r2SCAN+rVV10 run on scheelite-type SrZnF4(001)/trigonal Si3N4(10-10) interface finished: ideal work of separation = 2.49 J/m2, shortest nearest-neighbor distance across the interface = 1.62 Å, interface dipole Δ = -1.65 eV
HSE06 + spin-orbit coupling run on interface of Hg0.5Cd0.5Se with AlSb, strained to InAs (110) (remark: this method failed a lab check: barrier for electrons) finished: band offset CBM(AlSb) − CBM(Hg0.5Cd0.5Se) = 1.616 eV
r2SCAN run on SrZnGa2S5 (space group Pca2_1) finished: calculated bandgap = 2.96 eV
r2SCAN+rVV10 run on LaCoSi (space group P4/nmm) finished: highest lattice vibrational frequency = 364 cm-1, arithmetic mean of the phonon frequencies = 208 cm-1, equivalent Debye temperature for the first phonon frequency moment = 398 K, largest phonon band gap = 81 cm-1, zero-point energy = 38.6 meV atom⁻¹, mass-specific isochoric heat capacity at 298 K = 0.300 J g⁻¹ K⁻¹
r2SCAN run on Rh8Pt2Sn (space group C2/m) finished: imaginary part of the dielectric constant due to interband transitions at 3 eV = 14, imaginary part of the dielectric constant due to interband transitions at 5 eV = 4.9
SevenNet-l3i5 (machine-learned potential) run on KRhTe2 (space group R3m) finished: lowest zone-centre optic mode frequency (negative when imaginary) = 79.42 cm-1
r2SCAN+rVV10 run on Pb2EuI6 (space group R-3m) finished: magnetization M = 0.78 μB per atom
r2SCAN run on Ca2LiIn3Al4 (space group P-4m2) finished: density = 3.867 g cm⁻³, mean nearest-neighbour distance = 2.837 Å, lattice constant a = 4.403 Å, lattice constant c = 11.95 Å, d_avg (In site to first-shell neighbours) = 2.751 Å
r2SCAN+rVV10 run on C13H17Cl2N5O2Pt (space group P-1) finished: formation energy from the elements = -0.20 eV atom⁻¹
r2SCAN run on Y2MnB6 (space group Pbam) finished: calculated bandgap = 0.00 eV
r2SCAN run on HoFeSi (space group P4/nmm) (remark: 4f moments left out) finished: volume dependence of the magnetic moment, ∂ln m/∂ln V = 0.27, bulk modulus −V(∂P/∂V) = 99.3 GPa
r2SCAN shifted to the HSE06 gap run on Ba3ScAl2O8 (space group C2/m) finished: real part of the refractive index for E ∥ b at 589 nm = 1.87, refractive index (589 nm, 17° from c) = 1.95, 589 nm refractive index along an indicatrix axis inclined at 20° to a = 2.48